DFT results

Within r2SCAN+SOC, conduction electrons in ordered Ba0.5Ca0.5AgP (P-3m1, #164) (remark: The undoped crystal's own electrons and holes change the coefficient by 10 μV/K or more up to 10¹⁸ per cm³ at 300 K, up to 10¹⁹ at 600 K and up to 10²⁰ at 900 K, and the second set's often at heavier doping and lower temperature too. Those values, of which some even have their sign reversed, hang on the gap, and on giving electrons and holes the same relaxation time. r2SCAN usually makes a gap too narrow. HSE06 gives these bands a gap of 0.55 eV) is found to have a highest power factor over relaxation time (300 K) of 15 ×10¹⁰ W/(m K² s), a highest power factor over relaxation time (600 K) of 41 ×10¹⁰ W/(m K² s) and a highest power factor over relaxation time (900 K) of 65 ×10¹⁰ W/(m K² s).